1. orthorhombic ScO (Pmmn): r²SCAN volume of the unit cell 172.7 Å³, number of formula units Z 6, volume per atom 14.39 Å³
2. monoclinic AsSe₂ (C2): r²SCAN volume of the unit cell (24 atoms) 695.3 Å³
3. orthorhombic Ru₃Rh₂CoAl₆ (Immm): MACE-MPA-0 (machine-learned potential) volume of the unit cell 317.7 Å³, number of formula units Z 2, volume per atom 13.24 Å³
4. RbBiMo2O8 (Pccm): r2SCAN+rVV10 volume of the unit cell (Z = 2) 372.0 Å³
5. trigonal SnSi₂ (P3m1): GFN1-xTB (tight binding) volume of the unit cell (Z = 2) 151.2 Å³
6. hexagonal Lu₅Si₃N (P6₃/mcm): r²SCAN volume of the unit cell 351.0 Å³, number of atoms in the cell 18, volume per atom 19.50 Å³
7. L10 AuCu (P4/mmm): EAM (force field) (remark: doubtful: it relaxed to a cell whose proportions differ from the given one's by over 8%) volume of the unit cell 28.22 Å³, number of formula units Z 1, volume per atom 14.11 Å³
8. CaCl2-type CaBr2 (Pnnm): PET-MAD (a learned potential that was trained on r2SCAN), at its own relaxed structure and not DFT's volume of the unit cell (6 atoms) 198.4 Å³
9. monoclinic MgHgSe₂ (Pm): GGA-PBEsol volume of the unit cell 110.0 Å³, number of formula units Z 1
10. Cs2NiI4 (I4/mmm): r2SCAN+rVV10 volume of the unit cell (14 atoms) 578.6 Å³
11. MgSc2Te4 (R-3m): r2SCAN+rVV10 volume of the unit cell (hexagonal axes, Z = 3) 607.3 Å³
12. monoclinic TlIn₂N₃O₆ (C2): GGA-PBEsol volume of the unit cell (Z = 2) 366.0 Å³
13. L10 MnNi (P4/mmm): SOGGA11 volume of the unit cell 26.71 Å³, number of atoms in the cell 2
14. Ca4Pd3Zn (Pmm2): r²SCAN volume of the unit cell (Z = 1) 192.7 Å³, volume per atom 24.09 Å³
15. hexagonal Hf₄AlN₃ (P6₃/mmc): GGA-PBE volume of the unit cell (16 atoms) 219.6 Å³
16. D019 Mg₃Al: r²SCAN volume of the unit cell (8 atoms) 164.8 Å³
17. monoclinic FeSeO₃F (P2₁/c): PBE+U volume of the unit cell (Z = 4) 323.0 Å³
18. α-Na₂MgPb: GGA-PBEsol volume of the unit cell (Z = 2) 226.4 Å³
19. orthorhombic TaMoRhPt (Pmmm): r²SCAN volume of the unit cell (4 atoms) 61.40 Å³
20. rhombohedral Cs₄Fe₃CoF₁₂ (R3̄m): PBE+U volume of the unit cell (hexagonal axes) 1034 Å³, number of formula units Z 3, volume per atom 17.23 Å³
21. CuPSe3 (P-31m): r²SCAN volume of the unit cell (10 atoms) 229.8 Å³
22. orthorhombic Na₅Sb (Pmmn): r²SCAN volume of the unit cell (Z = 2) 391.2 Å³
23. HP-KB₃O₅ (C2/c): r2SCAN+rVV10 volume of the unit cell (72 atoms) 725.8 Å³
24. Ag3HgF3 (R3m): HSE volume of the unit cell (hexagonal axes, 21 atoms) 383.2 Å³
25. cubic Rb₃TaTe₄ (I4̄3m): r²SCAN volume of the unit cell (16 atoms) 697.6 Å³
26. hexagonal TiWGe (P6̄2m): GGA-PBEsol volume of the unit cell 138.8 Å³, number of atoms in the cell 9
27. Ga4AlAsP4 (Imm2): PET-OMat-S (machine-learned potential) volume of the unit cell 428.4 Å³, number of formula units Z 2
28. rhombohedral HfTi₆S₁₄ (R3̄): HSE06+D3 volume of the unit cell (hexagonal axes, 63 atoms) 1274 Å³
29. orthorhombic V₂O₅ (Pnma): r2SCAN+rVV10 volume of the unit cell 339.9 Å³, number of formula units Z 4, volume per atom 12.14 Å³
30. monoclinic Na₂HfSe₃ (C2/m): GGA-PBE volume of the unit cell 584.2 Å³, number of formula units Z 4
31. orthorhombic CsAlVF₆ (Imma): r2SCAN+U volume of the unit cell (Z = 4) 534.2 Å³
32. cubic LiPdBi (F4̄3m): r²SCAN volume of the unit cell 253.3 Å³, number of atoms in the cell 12